Within DFT-PBEsol, IrPt2Ge4 [C2/m] is found to have a unit cell volume (Z = 2) of 233.9 Å³.
Mg₅CdS₂Se₂Te₂ [P1, #1] was studied in PET-OMAD-S (machine-learned potential), where its volume of the unit cell equals 327.4 Å³ and its number of formula units Z equals 1.
Within CHGNet 0.3.0 (machine-learned potential), Ge₅Si₃ [P3m1, #156] is found to have a cell volume of 180.0 Å³, a number of formula units Z of 1 and a volume per atom of 22.50 Å³.
Within HISS, InGa₂AlP₃Sb [Cm, #8] is found to have a unit-cell volume of 372.4 Å³ and a number of formula units Z of 2.
Within DFT-HSE06, Ir2Si3 [P-3m1] is found to have a cell volume of 71.75 Å³ and a number of formula units Z of 1.
Within r²SCAN+SOC, Cd₅HgS₄Se₂ [P3̄m1, #164] is found to have a unit cell volume of 255.3 Å³ and a number of formula units Z of 1.
Within DFT-HSE06, MgTl₂SnS₄ (magnesium thallium tin sulfide) [I4̄2m, #121] is found to have a unit cell volume (16 atoms) of 415.8 Å³.
Within DFT-PBEsol, Sc₂InGaO₆ (scandium indium gallium oxide) [P6̄m2, #187] is found to have a volume of the conventional unit cell of 118.9 Å³ and a number of atoms in the cell of 10.
FeCo₂CSn [P4/mmm, #123] was studied in DFT (LDA) (remark: doubtful), where its unit-cell volume equals 52.67 Å³ and its number of atoms in the cell equals 5.
C14 Laves phase TaFe₂ was studied in EAM (force field), where its volume of the unit cell (12 atoms) equals 156.4 Å³.
C26H26S2 [P-1] was studied in r²SCAN+rVV10, where its unit cell volume equals 486.5 Å³, its number of formula units Z equals 1 and its volume per atom equals 9.010 Å³.
NaMnSi2O6 [C2/c] was studied in r²SCAN+U, where its cell volume (40 atoms) equals 425.6 Å³ and its volume per atom equals 10.64 Å³.